## Cs2SrSn4 (Cmcm)
DFT (r2SCAN) results
total spin moment: 0.00 μB/formula unit